First-principles data

According to GGA-PBEsol, SiSn in Cm has a cell volume V of 427.8 Å³ and a number of formula units Z of 8.
At the r²SCAN level, NbTh$_2$N$_3$ in Immm, #71 shows a cell volume V (12 atoms) of 187.1 Å³.
According to r²SCAN, Mg4HgO5 in C2/m has a cell volume V (20 atoms) of 208.4 Å³.
At the GGA-PBE level, Al$_6$Fe$_6$Tm in Immm, #71 shows a cell volume V of 363.2 Å³ and a number of formula units Z of 2.
At the HSE level, ordered RhIn$_{0.2}$Al$_{0.8}$ in P4/mmm, #123 shows a cell volume V of 137.6 Å³ and a number of atoms in the cell of 10.
According to r²SCAN, Pd$_8$GeSb$_2$ in C2/m, #12 has a cell volume V (Z = 2) of 360.6 Å³.
At the r²SCAN level, PtPuH$_6$ in R-3m, #166 shows a cell volume V (hexagonal axes) of 225.1 Å³ and a number of formula units Z of 3.
According to GGA-PBEsol, NiCo in Fd-3m, #227 has a cell volume V of 331.2 Å³ and a number of formula units Z of 16.
At the r²SCAN level, OsCr$_7$N$_{16}$ in Pm, #6 shows a cell volume V (24 atoms) of 195.4 Å³ and a volume per atom of 8.140 Å³.
At the r²SCAN level, Ga$_5$Ba in P6/mmm, #191 shows a cell volume V (Z = 1) of 134.5 Å³.
According to GGA-PBEsol, Sn$_5$In$_2$ in R-3m, #166 has a cell volume V (hexagonal axes) of 549.2 Å³, a number of atoms in the cell of 21 and a volume per atom of 26.15 Å³.
According to r2SCAN+rVV10, MoU$_3$Sb$_5$ in P6$_3$/mcm, #193 has a cell volume V (Z = 2) of 451.6 Å³.
At the r2SCAN+rVV10 level, FeLa$_2$Te$_4$ in I-4m2, #119 shows a cell volume V of 467.0 Å³ and a number of formula units Z of 2.
According to HSE, PtW in Pmma, #51 has a cell volume V (4 atoms) of 60.41 Å³.
According to r²SCAN, CaMg5Sb4 in P-3m1 has a cell volume V (10 atoms) of 273.2 Å³.
According to Stillinger-Weber (force field), HgZn$_3$Se$_2$Te$_2$ in Amm2, #38 has a cell volume V of 429.1 Å³ and a number of formula units Z of 2.
At the r2SCAN+rVV10 level, ordered Cs$_{0.5}$Li$_{0.5}$Br in P4/nmm, #129 shows a cell volume V (8 atoms) of 258.3 Å³.
According to r2SCAN+rVV10, chalcopyrite ZnGeP$_2$ has a cell volume V (Z = 4) of 315.5 Å³.
According to SCAN, Ca2PtAu in P4/mmm has a cell volume V of 87.38 Å³, a number of formula units Z of 1 and a volume per atom of 21.85 Å³.
According to DFT-LDA, BaCaNH in P63mc has a cell volume V (8 atoms) of 144.8 Å³.
At the PET-OMAD-S (machine-learned potential) level, GaAlAsBi in Pmm2 shows a cell volume V (Z = 1) of 108.2 Å³.
According to r²SCAN, antiperovskite Er3InN has a cell volume V of 109.1 Å³ and a number of atoms in the cell of 5.
According to MACE-MPA-0 (machine-learned potential), L12 SnPd$_3$ has a cell volume V (Z = 1) of 66.80 Å³.
According to DFT-LDA, CO$_2$ in Pbcn, #60 has a cell volume V of 151.3 Å³, a number of formula units Z of 4 and a volume per atom of 12.60 Å³.
According to GGA-PBEsol, ThCs$_2$I$_6$ in P-3m1, #164 has a cell volume V (9 atoms) of 414.6 Å³.
At the r²SCAN level, Hg$_6$STe$_5$ in C222, #21 shows a cell volume V (Z = 2) of 810.4 Å³.
According to r2SCAN+U, PaCoAcO$_5$ in C2/c, #15 has a cell volume V (Z = 4) of 512.3 Å³.
According to r2SCAN+rVV10, PbC$_{12}$N$_4$H$_{10}$Cl$_2$ in P-1, #2 has a cell volume V of 361.3 Å³ and a number of formula units Z of 1.
According to DFT-LDA, Sn$_4$Al$_2$Sr$_3$ in C2/m, #12 has a cell volume V (Z = 2) of 501.2 Å³ and a volume per atom of 27.84 Å³.
According to HSE, Nb$_6$C$_2$N in P312, #149 has a cell volume V (Z = 1) of 122.4 Å³ and a volume per atom of 13.60 Å³.
At the PET-OMat-S (machine-learned potential) level, CuCo$_3$Cr$_2$ in P4/mmm, #123 shows a cell volume V (6 atoms) of 65.47 Å³.
At the r²SCAN level, NpCo2 in R3m shows a cell volume V (hexagonal axes) of 267.7 Å³ and a number of formula units Z of 6.